DFT results

trigonal Hg4SSe2Te (P3m1, trigonal) by DFT (r2SCAN) → unit cell volume (8 atoms) 241.7 Å³
monoclinic SiGeN2O (P21, monoclinic) by DFT (r2SCAN) → unit cell volume (Z = 2) 128.0 Å³
tetragonal LaSnSbP (P4/nmm, tetragonal) by DFT (PBE) → cell volume 241.2 Å³, number of atoms in the cell 8
PdO2 (R-3m) by DFT (PBE) → unit cell volume (hexagonal axes) 127.4 Å³, number of atoms in the cell 9
Cs2Pb2BrCl5 (I4/mmm) by MACE-MPA-0+D3(BJ) (machine-learned potential) → cell volume V (20 atoms) 751.4 Å³, volume per atom 37.57 Å³
tetragonal CaAu2In (P4/mmm, tetragonal) by MS2 → unit cell volume (Z = 1) 84.26 Å³
o-silicon phosphide by r²SCAN+rVV10 → cell volume V (Z = 24) 997.4 Å³
MgAu2F8 (C2/m) by PET-MAD-S 1.6+D3(BJ) (machine-learned potential) → conventional cell volume (22 atoms) 295.4 Å³
cubic Fe6Al2H (Fm-3m, cubic) by DFT (r2SCAN) → unit cell volume (36 atoms) 396.0 Å³, volume per atom 11.00 Å³
rhombohedral Ti3Cu2AgS8 (R-3m, rhombohedral) by r²SCAN+SOC → conventional cell volume (hexagonal axes, 42 atoms) 769.1 Å³
ScMnCuPt (F-43m) by DFT (r2SCAN) → unit-cell volume 253.1 Å³, number of formula units Z 4, volume per atom 15.82 Å³
hexagonal Pr3MnBi5 (P63/mcm, hexagonal) by r²SCAN+rVV10 → unit cell volume 524.3 Å³, number of atoms in the cell 18
tetragonal SrCoSn3 (I4mm, tetragonal) by DFT (r2SCAN) → unit-cell volume (Z = 2) 242.2 Å³
rhombohedral Na4ZnP2 (R-3m, rhombohedral) by PBEsol+U → cell volume V (hexagonal axes) 515.9 Å³, number of atoms in the cell 21
tetragonal ZrMn2P2 (I4/mmm, tetragonal) by SevenNet-l3i5 (machine-learned potential) (remark: doubtful: it relaxed to a cell whose proportions differ from the given one's by over 8%) → unit cell volume 137.6 Å³, number of formula units Z 2
tetragonal InSc4N5 (I4/m, tetragonal) by DFT (PBEsol) → cell volume (20 atoms) 229.5 Å³
tetragonal Ir2CuZn (P4mm, tetragonal) by PET-OMAD-S (machine-learned potential) → conventional cell volume (4 atoms) 53.10 Å³, volume per atom 13.28 Å³
orthorhombic BaLuCuSe2S (Cmcm, orthorhombic) by DFT (r2SCAN) → cell volume (Z = 4) 576.0 Å³, volume per atom 24.00 Å³
rhombohedral LaCr2AlO6 (R3, rhombohedral) by DFT (PBEsol) (remark: not the ground state) → unit cell volume (hexagonal axes) 317.9 Å³, number of formula units Z 3
orthorhombic Ga2GeO5 (Pnma, orthorhombic) by DFT (r2SCAN) → cell volume V 380.8 Å³, number of formula units Z 4
tetragonal Na3AsSe4 (P-421c, tetragonal) by PET-OMat-S (machine-learned potential) → unit cell volume 414.7 Å³, number of atoms in the cell 16
BaCaThO4 (Pmc21) by DFT (r2SCAN) → unit-cell volume (14 atoms) 240.5 Å³
trigonal Bi4MgTe7 (P-3m1, trigonal) by HSE06+D3 → volume of the conventional unit cell (Z = 1) 373.2 Å³
PCl9 (Imm2) by r²SCAN+D4 → unit cell volume 553.8 Å³, number of atoms in the cell 20